Computed values

PBE predicts that RuO2 (Pa-3) has a conventional cell volume of 116.6 Å³ and a number of atoms in the cell of 12.
MACE-MPA-0 (machine-learned potential) gives Pd2PtNi3 (R-3m) a unit cell volume (hexagonal axes, 36 atoms) of 482.0 Å³.
r²SCAN+SOC predicts that ScRhPtIn (I-4m2) has a cell volume V (Z = 2) of 134.4 Å³.
PBEsol predicts that Ag6InSn (P4/mmm) has a unit cell volume of 143.7 Å³ and a number of atoms in the cell of 8.
r2SCAN predicts that Ti3FePt12 (P4/mmm) has a volume of the conventional unit cell (16 atoms) of 239.4 Å³ and a volume per atom of 14.96 Å³.
MACE-MPA-0 (machine-learned potential) gives body-centered cubic Nb a unit-cell volume of 36.50 Å³ and a number of atoms in the cell of 2.
PBEsol predicts that PbSnHfRuO6 (F-43m) has a volume of the conventional unit cell (Z = 4) of 513.4 Å³.
PBE gives InAl2AsSb2 (Cm) a volume of the conventional unit cell of 357.9 Å³ and a number of atoms in the cell of 12.